Calculated properties

* FeB-type zirconium monogermanide, 600 K: DFT-r2SCAN third-order anharmonic force in classically sampled thermal configurations as a percent of the harmonic force 19, Γ_4ph as a percentage of Γ_total for heat-carrying phonons 13, percentage of lattice thermal conductivity from wave-like tunnelling 3
* Mo2SeS3 (P3m1, #156): r2SCAN with spin–orbit coupling (remark: The undoped crystal's own electrons and holes change the coefficient by 10 μV/K or more up to 10¹⁹ per cm³ at 900 K, and the second set's often at heavier doping and lower temperature too. Those values hang on the gap, and on giving electrons and holes the same relaxation time. r2SCAN usually makes a gap too narrow. HSE06 gives these bands a gap of 1.16 eV) intrinsic electrical conductivity divided by the relaxation time at 600 K 0.0029 ×10¹⁸ per Ω m s, intrinsic electrical conductivity divided by the relaxation time at 900 K 0.065 ×10¹⁸ per Ω m s